Calculated properties

[DFT (r2SCAN)] MgCdAl4O8 (F-43m) (remark: doubtful): average lattice thermal conductivity at 300 K = 12.13 W m⁻¹ K⁻¹, mean κ_lat of the monoisotopic crystal at T = 300 K = 12.32 W m⁻¹ K⁻¹
[r2SCAN+rVV10 with HSE06 band edges] Rh(001) on Ta3N5(110) (pseudobrookite structure): n-SBH = 0.74 eV
[DFT (r2SCAN)] TaFeRbSe3 (P21/m): mean Bader charge on rubidium atoms = 0.81 e, mean Bader charge on iron atoms = 0.49 e, mean Bader charge on tantalum atoms = 1.67 e, mean Bader charge on selenium atoms = -0.99 e
[DFT (r2SCAN)] GaLaBa2O5 (P21/c): formation energy = -2.95 eV/atom
[DFT (r2SCAN)] Ga5PdRu4 (P4/mmm): modulus of hydrostatic compression = 209 GPa
[r2SCAN + SOC] Ba3BO7P (P63mc), holes: maximum PF/τ at 300 K = 7.2 ×10¹⁰ W/(m K² s), maximum PF/τ at 600 K = 12 ×10¹⁰ W/(m K² s), maximum PF/τ at 900 K = 15 ×10¹⁰ W/(m K² s)
[r2SCAN + SOC] As2SeS2 (R-3m), holes (remark: The undoped crystal's own electrons and holes change the coefficient by 10 μV/K or more up to 10¹⁹ per cm³ at 900 K, and the second set's often at heavier doping and lower temperature too. Those values hang on the gap, and on giving electrons and holes the same relaxation time. r2SCAN usually makes a gap too narrow. HSE06 gives these bands a gap of 1.16 eV): S at carrier concentration 1e+19 cm⁻³ and T = 900 K = 519 uV/K, S at carrier concentration 1e+20 cm⁻³ and T = 900 K = 359 uV/K, S at carrier concentration 1e+21 cm⁻³ and T = 900 K = 172 uV/K
[PET-OMAD-S (machine-learned potential)] CdKSbBrCl5 (P1): bulk modulus B = 14 GPa
[DFT (r2SCAN)] VFeAs2 (P21/m): magnetization M = 0.00 μ_B/atom
[DFT (r2SCAN)] Fe3O5 (Cmcm): cell volume per atom = 11.0 Å³/atom
[r2SCAN + SOC] α-quartz GeO2, holes (remark: The holes are so heavy that they may hop rather than move in bands, which the calculation assumes): S at carrier concentration 1e+18 cm⁻³ and T = 900 K = 917 uV/K, S at carrier concentration 1e+19 cm⁻³ and T = 900 K = 719 uV/K, S at carrier concentration 1e+20 cm⁻³ and T = 900 K = 520 uV/K, S at carrier concentration 1e+21 cm⁻³ and T = 900 K = 322 uV/K
[hybrid DFT (HSE06)] PuNpO5 (C2/c): theoretical minimum direct band gap = 2.37 eV
[PBEsol+DMFT] Ti6O (P-31m), uniaxial [0001] strain of +1%: largest long-lived d-shell local moment in the paramagnetic state = 0.119 Bohr magnetons, max. d-shell μ_inst = 1.649 Bohr magnetons, quasiparticle mass enhancement factor m*/mb = 1.252
[r2SCAN+rVV10] brannerite-type MgV2O6 (C2/m): single-axis rms displacement u_rms (Mg, 298 K) = 0.090 Å, single-axis rms displacement u_rms (V, 298 K) = 0.081 Å, single-axis rms displacement u_rms (O, 298 K) = 0.103 Å
[DFT (r2SCAN)] In3Ta6C4 (P-6m2): G-modulus = 117 GPa, E-modulus = 293 GPa
[r2SCAN+rVV10] Fm-3m CaO(100) on R-3m KBiS2(11-20): work of separation (WoS) = 0.44 J/m2, d_min (film–substrate) = 2.94 Å, interfacial dipole = -0.15 eV
[hybrid DFT (HSE06)] AlGaInSb3 (Cm), uniaxial [001] strain of -3% (remark: doubtful: the k-mesh, or the interpolation on it, may be too coarse): theoretical band gap Eg = 0.98 eV
[r2SCAN with HSE06 band edges] GaInCu2O4 (P-3m1), N substituting for O, 2d position, fractional coordinates 1/3, 2/3, 0.42 (remark: further charges may be stable): ε(-/0) − Ev = 0.62 eV, Ec − ε(-/0) = 1.24 eV
[DFT (r2SCAN)] Au4Ca3 (R-3): cell volume per atom = 23.2 Å³/atom
[DFT (r2SCAN)] BiLuO3 (Pnma), for T = 600 K: κL = 2.5 W m⁻¹ K⁻¹, phonon thermal conductivity of the isotopically pure crystal = 2.5 W m⁻¹ K⁻¹, lattice contribution to the thermal conductivity with 100 nm grains = 2.1 W m⁻¹ K⁻¹, thermal diffusivity due to phonons = 0.92 mm²/s, heat capacity at constant volume (Cv) = 2.75 MJ/(m³ K), anharmonic linewidth/frequency (heat-capacity-weighted, %) = 5.8
[DFT (r2SCAN)] Al3FeY (Pnma): bulk modulus B = 88 GPa
[PET-OMat-S (machine-learned potential)] TaPd (P4/mmm): C44 = 122.5 GPa, polycrystalline Poisson's ratio ν (Hill average) = 0.316, speed of sound (longitudinal, polycrystalline) = 4.643 km s⁻¹, transverse elastic wave velocity in the polycrystal = 2.410 km s⁻¹, Debye temperature derived from elastic moduli = 316.4 K
[r2SCAN+rVV10] SnTeSe3 (P63mc): L* = 80, redness (a*) = 2, CIELAB b* = -2, CIELAB chroma C* = 3
[DFT (r2SCAN)] AgRhSc2 (P4/mmm): interband ε2 at 0.5 eV = 44, interband ε2 at 0.75 eV = 33, interband ε2 at 1 eV = 21, interband ε2 at 1.25 eV = 14, interband ε2 at 1.5 eV = 9.4, interband ε2 at 2 eV = 6.5
[DFT (r2SCAN)] PtNbTi2 (Ama2): volume scaling exponent of the magnetic moment = 2.01, modulus of hydrostatic compression = 186 GPa
[DFT (r2SCAN)] Fe6NbGe6 (P6/mmm), (0001) surface, top layer 2 Ge, then Ge and, on the other side, top layer Ge, then 3 Fe: surface energy averaged over both terminations = 1.20 J/m2, average of the principal surface stresses (mean of both faces, tension positive) = 2.5 N/m
[DFT (r2SCAN)] SnZrSr2O6 (Fm-3m), (210) surface, top layer half a plane of Sr2O2, then ZrSnO4: depth of empty surface states below the conduction band minimum = 1.65 eV, direction-averaged surface stress (tensile positive) = 1.8 N/m
[DFT (r2SCAN)] ordered K0.75Li0.25Si (Pnma): elastic tensor component C44 = 4.3 GPa, elastic tensor component C55 = 9.9 GPa, elastic tensor component C66 = 6.1 GPa
[DFT (r2SCAN)] Tl2SiF6 (Fm-3m): centre of the most intense infrared absorption band = 713 cm-1, band strength A of the most intense IR absorption = 1585 km/mol, total integrated IR intensity = 2396 km/mol, highest polar longitudinal optical phonon frequency = 764 cm-1
[GFN1-xTB (tight binding)] Al7P4As3 (R3m): C44 = 28.30 GPa, polycrystalline Poisson's ratio ν (Hill average) = 0.292, empirical-model Hv = 5.015 GPa, speed of sound (longitudinal, polycrystalline) = 6.171 km s⁻¹, transverse elastic wave velocity in the polycrystal = 3.346 km s⁻¹, Debye temperature derived from elastic moduli = 399.8 K
[TM] BiScSr2O6 (Fm-3m): cell volume per atom = 14.2 Å³/atom
[BEEF-vdW] Ga2Ni8NbTi (P-1): formation energy referenced to the C2/m phases of TiNi4Ga and NbNi4Ga = -0.135 meV atom⁻¹